Computed values

According to r2SCAN+rVV10 with HSE06 band edges, V on Al's site in AgAlSiSe4 in I-4 has a (+/0) charge transition level above the VBM of 0.54 eV, a (+/0) charge transition level below the CBM of 2.40 eV, a (0/−) charge transition level above the VBM of 1.87 eV and a (0/−) charge transition level below the CBM of 1.07 eV.